ordered In₁.₅Ga₀.₅S₁.₅Se₁.₅ (R3)
functional: r²SCAN
unit cell volume (hexagonal axes): 689.0 Å³
number of atoms in the cell: 30

Re2CoSn3 (Cmmm)
functional: LDA
unit cell volume (Z = 2): 224.0 Å³